Bi2O2ClI (P4mm) was studied in WC, where its cell volume V equals 128.4 Å³ and its number of formula units Z equals 1.
Pb2Pd (I4/mcm) was studied in PET-OMat-S (machine-learned potential), where its cell volume V (Z = 4) equals 294.0 Å³.
Within r²SCAN, ScCuO3 (R-3) is found to have a cell volume V (hexagonal axes) of 317.4 Å³, a number of formula units Z of 6 and a volume per atom of 10.58 Å³.
Within AM05, BiMgTlBr6 (P312) is found to have a cell volume V of 311.6 Å³ and a number of atoms in the cell of 9.
Mo3WS2Te6 (Imm2) was studied in r2SCAN+rVV10, where its cell volume V equals 578.4 Å³ and its number of formula units Z equals 2.
Within r²SCAN, GaNi2Y4Ge4 (C2/m) is found to have a cell volume V of 425.5 Å³, a number of formula units Z of 2 and a volume per atom of 19.34 Å³.
Within HSE, PtS (R-3c) is found to have a cell volume V (hexagonal axes, Z = 18) of 814.7 Å³.
Within r2SCAN+rVV10, Ni4Mo (I4/m) is found to have a cell volume V of 112.2 Å³ and a number of formula units Z of 2.
angelellite (Fe4O3(AsO4)2) (P-1) was studied in r2SCAN+U, where its cell volume V (17 atoms) equals 191.1 Å³ and its volume per atom equals 11.24 Å³.
SnAu2Te3 (Imm2) was studied in GGA-PBE, where its cell volume V equals 416.1 Å³, its number of formula units Z equals 2 and its volume per atom equals 34.68 Å³.
TaW2Cu (Fm-3m) was studied in r²SCAN, where its cell volume V (16 atoms) equals 248.1 Å³.
Within r²SCAN, AlGa4Mg4CsTe12 (P1) is found to have a cell volume V of 749.8 Å³ and a number of atoms in the cell of 22.
Within r2SCAN+rVV10, B3O4F (Pc) is found to have a cell volume V of 166.4 Å³, a number of atoms in the cell of 16 and a volume per atom of 10.40 Å³.
Within GGA-PBE, GeSiCSn (P3m1) is found to have a cell volume V (8 atoms) of 152.4 Å³.
CuNiSc2 (P21/m) was studied in r²SCAN, where its cell volume V (8 atoms) equals 135.8 Å³ and its volume per atom equals 16.98 Å³.
alpha-sodium thioantimonate was studied in r2SCAN-L, where its cell volume V equals 365.9 Å³, its number of atoms in the cell equals 16 and its volume per atom equals 22.87 Å³.
FeMnCsO6 (P-31m) was studied in r²SCAN (remark: not the ground state), where its cell volume V equals 276.9 Å³, its number of formula units Z equals 2 and its volume per atom equals 15.38 Å³.
CdSrO2 (Pnma) was studied in r²SCAN, where its cell volume V equals 241.8 Å³ and its number of formula units Z equals 4.
Within HSE, PdNiMg2O6 (R3) is found to have a cell volume V (hexagonal axes, Z = 3) of 294.4 Å³.
In3Se2S2 (C2/m) was studied in PET-OMat-S (machine-learned potential), where its cell volume V (14 atoms) equals 348.6 Å³.
rock-salt yttrium phosphide (Fm-3m) was studied in WC, where its cell volume V (Z = 4) equals 176.0 Å³.
Within r²SCAN, L12 Cu3Ag (Pm-3m) is found to have a cell volume V (Z = 1) of 51.92 Å³.
Ga5Rh6Sc (Cmmm) was studied in PET-OMat-S (machine-learned potential), where its cell volume V equals 345.1 Å³ and its number of formula units Z equals 2.
Within r2SCAN+rVV10, Al3YCl12 (P3112) is found to have a cell volume V (48 atoms) of 1419 Å³.
MnFe2Se4 (I-4) was studied in r²SCAN, where its cell volume V equals 344.4 Å³ and its number of formula units Z equals 2.
Pb3Se2Te (P21/m) was studied in PET-MAD-S 1.6 (machine-learned potential), where its cell volume V (Z = 2) equals 377.3 Å³.
Within r2SCAN+D3(BJ)-ATM+SOC, C14H24Ge2 (C2/m) is found to have a cell volume V of 787.9 Å³ and a number of atoms in the cell of 80.
AgCa3O4 (Pm-3m) was studied in r²SCAN, where its cell volume V (8 atoms) equals 106.7 Å³.
Within r²SCAN, Al3Ru2 (P-3m1) is found to have a cell volume V (5 atoms) of 76.65 Å³.
Within r²SCAN, Mg2LaGe2 (P4/mmm) is found to have a cell volume V (5 atoms) of 112.2 Å³.
Within r²SCAN, AuNaF2 (R-3m) is found to have a cell volume V (hexagonal axes, 12 atoms) of 179.3 Å³.
Within r²SCAN, Ir4YSr (F-43m) is found to have a cell volume V of 441.3 Å³, a number of formula units Z of 4 and a volume per atom of 18.39 Å³.